According to r²SCAN, Hf4Zr2Ga3N3 in C2/c, #15 has a principal component of the electric field gradient at the zirconium site of 2.36 ×10²¹ V/m², an EFG asymmetry (Zr) of 0.30, a Zr quadrupolar coupling constant C_Q (absolute value) of 10.1 MHz and a highest zero-field quadrupole resonance frequency of the Zr nuclei of 2.96 MHz.
According to r2SCAN+rVV10, C26H20Mn2N4O12P2 in P-1 has a principal component of the electric field gradient at the manganese site of 1.74 ×10²¹ V/m², an EFG asymmetry (Mn) of 0.50, a Mn quadrupolar coupling constant C_Q (absolute value) of 13.9 MHz, a highest zero-field quadrupole resonance frequency of the Mn nuclei of 3.98 MHz, a principal component of the electric field gradient at the phosphorus site of -3.48 ×10²¹ V/m² and an EFG asymmetry (P) of 0.70.
At the r²SCAN level, LaCu2Si in R-3m shows a principal component of the electric field gradient at the lanthanum site of -9.93 ×10²¹ V/m², an EFG asymmetry (La) of 0.00, a La quadrupolar coupling constant C_Q (absolute value) of 49.4 MHz, a highest zero-field quadrupole resonance frequency of the La nuclei of 10.6 MHz, a principal component of the electric field gradient at the copper site of 4.53 ×10²¹ V/m² and an EFG asymmetry (Cu) of 0.00.
According to r²SCAN, Sc5Pd2 in Ibam, #72 has a principal component of the electric field gradient at the palladium site of 10.3 ×10²¹ V/m², an EFG asymmetry (Pd) of 0.26, a Pd quadrupolar coupling constant C_Q (absolute value) of 165 MHz and a highest zero-field quadrupole resonance frequency of the Pd nuclei of 48.8 MHz.
At the r²SCAN level, TiNi9As2 in P4/mmm shows a principal component of the electric field gradient at the titanium site of 0.80 ×10²¹ V/m², an EFG asymmetry (Ti) of 0.00, a Ti quadrupolar coupling constant C_Q (absolute value) of 4.79 MHz, a highest zero-field quadrupole resonance frequency of the Ti nuclei of 1.03 MHz, a principal component of the electric field gradient at the arsenic site of 1.83 ×10²¹ V/m² and an EFG asymmetry (As) of 0.00.
At the r²SCAN level, Sc2CSb in P63/mmc, #194 shows a principal component of the electric field gradient at the scandium site of 1.20 ×10²¹ V/m², an EFG asymmetry (Sc) of 0.00, a Sc quadrupolar coupling constant C_Q (absolute value) of 6.39 MHz, a highest zero-field quadrupole resonance frequency of the Sc nuclei of 1.37 MHz, a principal component of the electric field gradient at the carbon site of 0.41 ×10²¹ V/m² and an EFG asymmetry (C) of 0.00.
At the r²SCAN level, ThAs2 in P4/nmm shows a principal component of the electric field gradient at the thorium site of 12.2 ×10²¹ V/m², an EFG asymmetry (Th) of 0.00, a Th quadrupolar coupling constant C_Q (absolute value) of 920 MHz and a highest zero-field quadrupole resonance frequency of the Th nuclei of 276 MHz.
At the r2SCAN+rVV10 level, CaAl2Br8 in C2/m, #12 shows a principal component of the electric field gradient at the calcium site of -1.13 ×10²¹ V/m², an EFG asymmetry (Ca) of 0.47, a Ca quadrupolar coupling constant C_Q (absolute value) of 1.12 MHz, a highest zero-field quadrupole resonance frequency of the Ca nuclei of 0.234 MHz, a principal component of the electric field gradient at the aluminum site of -1.35 ×10²¹ V/m² and an EFG asymmetry (Al) of 0.27.
According to r²SCAN, TiVCu in P4/nmm, #129 has a principal component of the electric field gradient at the titanium site of -0.84 ×10²¹ V/m², an EFG asymmetry (Ti) of 0.30, a Ti quadrupolar coupling constant C_Q (absolute value) of 5.01 MHz, a highest zero-field quadrupole resonance frequency of the Ti nuclei of 1.06 MHz, a principal component of the electric field gradient at the vanadium site of 1.92 ×10²¹ V/m² and an EFG asymmetry (V) of 0.25.
According to r²SCAN, Hf3Ti3CoTe2 in P-62m, #189 has a principal component of the electric field gradient at the tellurium site of -6.18 ×10²¹ V/m² and an EFG asymmetry (Te) of 0.00.
According to r2SCAN+rVV10, TlCu2ICl2 in P21/m, #11 has a principal component of the electric field gradient at the iodine site of 31.6 ×10²¹ V/m², an EFG asymmetry (I) of 0.28, an I quadrupolar coupling constant C_Q (absolute value) of 525 MHz and a highest zero-field quadrupole resonance frequency of the I nuclei of 155 MHz.
According to r²SCAN, Mo3CoPtN in P213, #198 has a principal component of the electric field gradient at the molybdenum site of 5.78 ×10²¹ V/m², an EFG asymmetry (Mo) of 0.74, a Mo quadrupolar coupling constant C_Q (absolute value) of 3.08 MHz, a highest zero-field quadrupole resonance frequency of the Mo nuclei of 0.850 MHz, a principal component of the electric field gradient at the cobalt site of -0.83 ×10²¹ V/m² and an EFG asymmetry (Co) of 0.00.
At the r²SCAN level, PdPtSbO6 in C2/c, #15 shows a principal component of the electric field gradient at the antimony site of 7.39 ×10²¹ V/m², an EFG asymmetry (Sb) of 0.48, a Sb quadrupolar coupling constant C_Q (absolute value) of 97.0 MHz and a highest zero-field quadrupole resonance frequency of the Sb nuclei of 27.9 MHz.
According to r²SCAN, Ca2BiInO6 in R-3, #148 has a principal component of the electric field gradient at the oxygen site of 10.4 ×10²¹ V/m², an EFG asymmetry (O) of 0.08, an O quadrupolar coupling constant C_Q (absolute value) of 6.43 MHz and a highest zero-field quadrupole resonance frequency of the O nuclei of 1.93 MHz.
According to r²SCAN, V5B2S in I4/mcm, #140 has a principal component of the electric field gradient at the boron site of 0.38 ×10²¹ V/m², an EFG asymmetry (B) of 0.40, a B quadrupolar coupling constant C_Q (absolute value) of 0.369 MHz, a highest zero-field quadrupole resonance frequency of the B nuclei of 0.189 MHz, a principal component of the electric field gradient at the sulfur site of 3.31 ×10²¹ V/m² and an EFG asymmetry (S) of 0.00.
According to r²SCAN, Sr2TiO3F2 in P4/nmm, #129 has a principal component of the electric field gradient at the titanium site of 3.26 ×10²¹ V/m², an EFG asymmetry (Ti) of 0.00, a Ti quadrupolar coupling constant C_Q (absolute value) of 19.4 MHz and a highest zero-field quadrupole resonance frequency of the Ti nuclei of 4.17 MHz.
According to r2SCAN+rVV10, Ga(NO2)(NO3)4 in I-4, #82 has a principal component of the electric field gradient at the gallium site of -0.19 ×10²¹ V/m², an EFG asymmetry (Ga) of 0.00, a Ga quadrupolar coupling constant C_Q (absolute value) of 0.786 MHz and a highest zero-field quadrupole resonance frequency of the Ga nuclei of 0.393 MHz.
According to r²SCAN, MgRh5Ga4 in P4/mmm, #123 has a principal component of the electric field gradient at the magnesium site of 0.45 ×10²¹ V/m², an EFG asymmetry (Mg) of 0.00, a Mg quadrupolar coupling constant C_Q (absolute value) of 2.16 MHz and a highest zero-field quadrupole resonance frequency of the Mg nuclei of 0.649 MHz.
At the r2SCAN+U level, Li3NiCo2O6 in C2/m, #12 shows a principal component of the electric field gradient at the nickel site of -10.5 ×10²¹ V/m², an EFG asymmetry (Ni) of 0.08, a Ni quadrupolar coupling constant C_Q (absolute value) of 41.2 MHz, a highest zero-field quadrupole resonance frequency of the Ni nuclei of 20.6 MHz, a principal component of the electric field gradient at the cobalt site of 1.96 ×10²¹ V/m² and an EFG asymmetry (Co) of 0.21.
At the r²SCAN level, TaFe6Al5 in P2/m shows a principal component of the electric field gradient at the tantalum site of -4.57 ×10²¹ V/m², an EFG asymmetry (Ta) of 0.59, a Ta quadrupolar coupling constant C_Q (absolute value) of 350 MHz and a highest zero-field quadrupole resonance frequency of the Ta nuclei of 72.3 MHz.
According to r²SCAN, MnIr6Al5 in Cmmm, #65 has a principal component of the electric field gradient at the manganese site of -0.41 ×10²¹ V/m², an EFG asymmetry (Mn) of 0.67, a Mn quadrupolar coupling constant C_Q (absolute value) of 3.30 MHz and a highest zero-field quadrupole resonance frequency of the Mn nuclei of 0.922 MHz.
At the r2SCAN+rVV10 level, LiTl2YbCl6 in P21/c, #14 shows a principal component of the electric field gradient at the lithium site of 0.008 ×10²¹ V/m², an EFG asymmetry (Li) of 0.46, a Li quadrupolar coupling constant C_Q (absolute value) of 0.0078 MHz, a highest zero-field quadrupole resonance frequency of the Li nuclei of 0.0041 MHz, a principal component of the electric field gradient at the thallium site of 4.01 ×10²¹ V/m² and an EFG asymmetry (Tl) of 0.63.
According to r²SCAN, YCoBN in P4/nmm has a principal component of the electric field gradient at the boron site of -0.68 ×10²¹ V/m², an EFG asymmetry (B) of 0.00, a B quadrupolar coupling constant C_Q (absolute value) of 0.667 MHz, a highest zero-field quadrupole resonance frequency of the B nuclei of 0.333 MHz, a principal component of the electric field gradient at the nitrogen site of 0.70 ×10²¹ V/m² and an EFG asymmetry (N) of 0.00.
According to r²SCAN, Pd6SnSbTe in I4mm, #107 has a principal component of the electric field gradient at the tellurium site of -7.71 ×10²¹ V/m² and an EFG asymmetry (Te) of 0.00.